With HSE06, we obtain for LuLaO<sub>2</sub>F<sub>2</sub> (space group P2/c) a volume of the unit cell of 181.4 Å³ and a number of atoms in the cell of 12.
Calculations on Ta4CrMn (space group P4/mmm) with PET-OMat-S (machine-learned potential) yield a unit cell volume (6 atoms) of 95.21 Å³.
Calculations on Al<sub>2</sub>Cu<sub>4</sub>Y<sub>3</sub> (space group C2/m) with optPBE-vdW yield a unit cell volume of 350.3 Å³ and a number of formula units Z of 2.
Calculations on carobbiite (KF) with PBE yield a volume of the conventional unit cell (Z = 4) of 159.2 Å³.
Calculations on Y<sub>3</sub>LaBa<sub>3</sub>O<sub>9</sub> (space group R3) with r2SCAN yield a unit cell volume (hexagonal axes) of 853.4 Å³ and a number of formula units Z of 3.
Calculations on ilmenite-type MgGeO<sub>3</sub> with TM yield a cell volume (hexagonal axes) of 293.0 Å³, a number of atoms in the cell of 30 and a volume per atom of 9.768 Å³.
With r2SCAN, we obtain for LaCaSr<sub>2</sub> (space group P4mm) a unit-cell volume (4 atoms) of 193.6 Å³ and a volume per atom of 48.40 Å³.
Calculations on Ca4Zr3O10 (space group I4/mmm) with MACE-MPA-0 (machine-learned potential) yield a cell volume of 495.9 Å³ and a number of atoms in the cell of 34.
With PBEsol, we obtain for Cu<sub>6</sub>YLu (space group R-3m) a volume of the unit cell (hexagonal axes, 24 atoms) of 385.6 Å³ and a volume per atom of 16.07 Å³.
With PBEsol, we obtain for Hf<sub>4</sub>BNO<sub>2</sub> (space group P2/m) a unit cell volume of 95.90 Å³ and a number of atoms in the cell of 8.
Calculations on PdTl2Br6 (space group Fm-3m) with B1WC yield a unit cell volume (36 atoms) of 1029 Å³ and a volume per atom of 28.60 Å³.
Calculations on GaInAsP (space group I2<sub>1</sub>2<sub>1</sub>2<sub>1</sub>) with WC yield a unit-cell volume of 385.0 Å³ and a number of formula units Z of 4.